Simulation summary

revPBE predicts that BaAlGeH (P3m1) has an E_form of -0.58 eV atom⁻¹.

r²SCAN predicts that TaCo2B (P2_1/c) has a volume of 10.7 A^3/atom.

r²SCAN predicts that ZrRu2Si2 (I4/mmm) has a volume of 15.5 A^3/atom.

PBE+D3 predicts that tetragonal caesium superoxide (I4/mmm) has a theoretical bandgap of 0.00 eV.

r²SCAN gives VP (P-6m2) an E_form of -0.86 eV atom⁻¹. As measured, VP (P63/mmc) has a formation enthalpy of -255.2 kJ/mol (298 K).

PBEsol predicts that SrGa2Al2 (I4/mmm) has a smallest principal value of the phonon-limited resistivity tensor at 300 K of 17.24 uOhm cm, an electrical resistivity anisotropy ratio (max/min) of 2.61, a phonon-limited electrical resistivity at 77 K from the Ziman formula of 3.58 uOhm cm, a phonon-limited temperature coefficient of resistivity α (300 K) of 0.36 % per K, a Drude scattering time τ at 300 K of 11.5 fs and a PBEsol plasma energy of 4.43 eV.

PBEsol gives In2AlAsSb2 (P3m1) (-1.6% (0001) biaxial strain) a volume of 29.9 A^3/atom.

r²SCAN gives Ca2Pt2Be (Immm) a minimum over directions of the r2SCAN phonon-limited resistivity ρ at 300 K of 6.68 uOhm cm.